First-principles data

With r2SCAN, we obtain for Ac2MgTiS6 [C2/m] an EFG V_zz (Mg) of 0.191 ×10²¹ V/m², a Mg quadrupolar asymmetry parameter η_Q of 0.62, an abs(C_Q) for Mg of 0.917 MHz, a frequency of the uppermost Mg NQR line of 0.258 MHz, an EFG V_zz (Ac) of -17.1 ×10²¹ V/m² and an Ac quadrupolar asymmetry parameter η_Q of 0.92.
Calculations on SrAgO2 [C2/m] with r2SCAN yield a m_e* along [101] of 0.46 mₑ, an electron effective mass along the b axis of 0.51 mₑ and an electron m* at 26° relative to the c axis of 6.6 mₑ.
Calculations on YTiPtPd [F-43m] with BLYP yield a volume of 19.5 Å3/atom.
Calculations on KCaSnCl5 [C2/c] with r²SCAN+rVV10 yield a formation energy of -2.03 eV per atom.
Calculations on ZrNbGa [P4/nmm] with r2SCAN (remark: elastically unstable) yield a C11 of 156 GPa, a C12 of 163 GPa, a C13 of 79.1 GPa, a C33 of 282 GPa, a C44 of 74.3 GPa and a C66 of 110 GPa.
With HSE06, we obtain for CuC3N2H4Cl3 [P-1] a theoretical energy gap of 2.92 eV.
Calculations on interstitial H in Tb3WO6(BO3) [P63] with r²SCAN with HSE06 band edges yield a ZPL (h⁺ capture at q = 0) of 3.64 eV, a Franck–Condon relaxation energy on hole trapping by the 0 charge state of 0.92 eV, an average phonon energy for hole capture in charge state 0 of 84 meV, a lower-bound estimate of the Huang–Rhys parameter S for hole trapping in charge state 0 of 11.0, a classical NMP hole-capture barrier (initial charge state 0) of 2.00 eV and a luminescence band maximum for radiative capture of a hole by the defect with charge 0 of 2.72 eV.
Calculations on Li2NiMn2O6 [Cmce] with HSE06 yield a theoretical minimum direct energy gap of 3.31 eV.